{"compound": "BaSrAu2S2Br2", "space_group": "P4mm", "method": "PET-MAD-S 1.6 (machine-learned potential)", "cell volume [Å³]": 220.1, "number of atoms in the cell": 8, "volume per atom [Å³]": 27.52}
{"compound": "Tl6Si2O7", "space_group": "R-3", "method": "DFT (LDA)", "unit cell volume (hexagonal axes) [Å³]": 932.0, "number of formula units Z": 3}
{"compound": "CsThSe2F", "space_group": "P21/m", "method": "r²SCAN+rVV10", "volume of the conventional unit cell (10 atoms) [Å³]": 332.4}
{"compound": "BeAl2SbAsTe", "space_group": "P3m1", "method": "r²SCAN+rVV10", "cell volume V [Å³]": 148.7, "number of atoms in the cell": 6}
{"compound": "Ru6Cd5P", "space_group": "Immm", "method": "DFT-PBEsol", "unit-cell volume (Z = 2) [Å³]": 375.0, "volume per atom [Å³]": 15.63}
{"compound": "CuNiSn", "space_group": "P-62m", "method": "DFT-HSE06", "volume of the conventional unit cell (9 atoms) [Å³]": 133.6, "volume per atom [Å³]": 14.85}
{"compound": "Y2InC", "space_group": "P63/mmc", "method": "DFT-PBEsol", "cell volume [Å³]": 177.5, "number of atoms in the cell": 8, "volume per atom [Å³]": 22.19}
{"compound": "Mg2Ga2S2Se3", "space_group": "P-3m1", "method": "SevenNet-l3i5+D3(BJ) (machine-learned potential)", "cell volume V [Å³]": 196.5, "number of formula units Z": 1}
{"compound": "RbNbS3", "space_group": "Cmc2_1", "method": "SevenNet-0 (machine-learned potential)", "cell volume V [Å³]": 550.6, "number of atoms in the cell": 20}
{"compound": "InGaO3", "space_group": "P6_3/mmc", "method": "DFT-r2SCAN", "volume of the conventional unit cell [Å³]": 115.8, "number of formula units Z": 2}
{"compound": "cubic CoSe2", "method": "DFT-r2SCAN", "cell volume [Å³]": 203.6, "number of atoms in the cell": 12}
{"compound": "Li4CrSiO6", "space_group": "C2", "method": "r²SCAN+U", "cell volume V [Å³]": 191.3, "number of formula units Z": 2, "volume per atom [Å³]": 7.970}
{"compound": "rock-salt LaS", "space_group": "Fm-3m", "method": "MS2", "conventional cell volume [Å³]": 201.3, "number of formula units Z": 4}
{"compound": "MoIr4Al3", "space_group": "P4/mmm", "method": "r²SCAN+rVV10", "unit cell volume (Z = 1) [Å³]": 111.6, "volume per atom [Å³]": 13.95}
{"compound": "Na2HgBrCl3", "space_group": "Amm2", "method": "PET-OMAD-S+D3(BJ) (machine-learned potential)", "volume of the conventional unit cell [Å³]": 336.3, "number of formula units Z": 2}
{"compound": "Al3Se", "space_group": "R-3m", "method": "r²SCAN+rVV10", "unit cell volume (hexagonal axes) [Å³]": 228.2, "number of formula units Z": 3, "volume per atom [Å³]": 19.02}
{"compound": "Sr2Ca4TeSe5", "space_group": "C2", "method": "DFT-PBEsol", "volume of the unit cell [Å³]": 665.8, "number of formula units Z": 2}
{"compound": "FeSnAs", "space_group": "Pmn2_1", "method": "PET-OMat-S (machine-learned potential)", "volume of the conventional unit cell [Å³]": 110.1, "number of atoms in the cell": 6}
{"compound": "Sr2Nb2SiO7", "space_group": "Pmc2_1", "method": "DFT-r2SCAN", "unit cell volume [Å³]": 325.9, "number of formula units Z": 2, "volume per atom [Å³]": 13.58}
{"compound": "BaScAu2Ga2", "space_group": "P-3m1", "method": "HISS", "cell volume V (6 atoms) [Å³]": 139.0}
{"compound": "Ba2SrUO6", "space_group": "R-3", "method": "DFT-r2SCAN", "unit-cell volume (hexagonal axes) [Å³]": 522.9, "number of formula units Z": 3}
{"compound": "Na4Pd2P4H", "space_group": "P4/mnc", "method": "r²SCAN+rVV10", "cell volume V (22 atoms) [Å³]": 351.8}
{"compound": "Ge7Si5", "space_group": "Cm", "method": "DFT-PBEsol", "unit cell volume [Å³]": 520.4, "number of atoms in the cell": 24, "volume per atom [Å³]": 21.68}
{"compound": "Sc2C", "space_group": "P-3m1", "method": "DFT-PBEsol", "volume of the unit cell [Å³]": 52.65, "number of formula units Z": 1}
{"compound": "InGaAl2Sb4", "space_group": "R3m", "method": "DFT-PBEsol", "volume of the unit cell (hexagonal axes, 24 atoms) [Å³]": 730.0}
{"compound": "In4As3Bi", "space_group": "Amm2", "method": "PET-OMAD-S (machine-learned potential)", "unit-cell volume [Å³]": 488.0, "number of formula units Z": 2}
{"compound": "Au2InSn3", "space_group": "P-4m2", "method": "DFT-PBEsol", "unit cell volume [Å³]": 146.3, "number of atoms in the cell": 6}
{"compound": "V4TiC5", "space_group": "R-3m", "method": "PET-OMat-S (machine-learned potential)", "volume of the unit cell (hexagonal axes) [Å³]": 276.4, "number of atoms in the cell": 30}
{"compound": "ZnGeSb2", "space_group": "R3m", "method": "r²SCAN+rVV10", "cell volume V (hexagonal axes, 12 atoms) [Å³]": 338.5}
{"compound": "Mg3ZnTe4", "space_group": "R-3m", "method": "HISS+SOC", "volume of the unit cell (hexagonal axes, 24 atoms) [Å³]": 611.4}
{"compound": "BaSrIrO4", "space_group": "I4mm", "method": "SevenNet-0 (machine-learned potential)", "cell volume V [Å³]": 211.6, "number of formula units Z": 2}
{"compound": "MgZn4S5", "space_group": "R3m", "method": "MACE-MPA-0 (machine-learned potential)", "unit-cell volume (hexagonal axes) [Å³]": 624.9, "number of formula units Z": 3}